formula	space group	system	method	remark	result
Cu1 La1 Se3 Sn1	P2_1/m	-	r²SCAN+rVV10 shifted to the HSE06 gap	-	589 nm index of refraction with vibration direction approximately normal to (100) 3.61; real part of the refractive index for E ∥ b at 589 nm 3.65; refractive index at 589 nm at 9° to the c axis 3.75
Al2 Ni1 Pd6 (001) surface	Fmmm	12.0 Å thick layer	PBEsol	-	workfunction 4.9 eV
Fe3 Mn2 Ni3 Pt2	P4/mmm	-	r²SCAN	not the ground state; doubtful: it includes the strain energy of another functional's geometry	heat of formation -0.2 eV per atom
Li6Mn5O10	Cm	-	r²SCAN+U	-	cell volume per atom 10 Å^3/atom